Calculated properties

r²SCAN predicts that Mg3YLa2 in P4/mmm has a ρλ along the worst axis of 21.0 ×10⁻¹⁶ Ω m². r²SCAN gives Au2BaAs2 in C2/m a ρλ along the worst axis of 104 ×10⁻¹⁶ Ω m². r²SCAN gives ZnRh3Mg4 in I4/mmm a ρλ along the worst axis of 17.1 ×10⁻¹⁶ Ω m². r²SCAN predicts that Pt6NiLa2B in R-3m has a ρλ along the worst axis of 27.0 ×10⁻¹⁶ Ω m². r²SCAN predicts that Rh2CrV in P4/mmm has a ρλ along the worst axis of 11.7 ×10⁻¹⁶ Ω m². r²SCAN predicts that SnEu in Cmcm has a ρλ along the worst axis of 42.7 ×10⁻¹⁶ Ω m² and a spin polarisation of the current of 25 %. r²SCAN gives YAu2Si in Pnma a ρλ along the worst axis of 34.6 ×10⁻¹⁶ Ω m². r²SCAN gives Al7Au3Pr in R-3c a ρλ along the worst axis of 67.7 ×10⁻¹⁶ Ω m². r²SCAN predicts that Sn3ZnPd4La2 in P-4m2 has a ρλ along the worst axis of 25.6 ×10⁻¹⁶ Ω m². r²SCAN gives Mo6WV5 in Immm a ρλ along the worst axis of 8.58 ×10⁻¹⁶ Ω m². r²SCAN gives Pt3Ni in Pmm2 a ρλ along the worst axis of 9.13 ×10⁻¹⁶ Ω m² and a spin polarisation of the current of 14 %. r²SCAN gives InTi in Pmma a ρλ along the worst axis of 43.5 ×10⁻¹⁶ Ω m². r²SCAN predicts that Mg3Ag2In in P4/mmm has a ρλ along the worst axis of 10.8 ×10⁻¹⁶ Ω m². r²SCAN gives Ni6CuS8 in R-3 a ρλ along the worst axis of 66.0 ×10⁻¹⁶ Ω m² and a spin polarisation of the current of 10 %. r²SCAN gives LaCrRuP2 in I-4m2 a ρλ along the worst axis of 51.8 ×10⁻¹⁶ Ω m². r²SCAN predicts that In2Zn2La3 in C2/m has a ρλ along the worst axis of 31.3 ×10⁻¹⁶ Ω m² and a spin polarisation of the current of 0.0 %.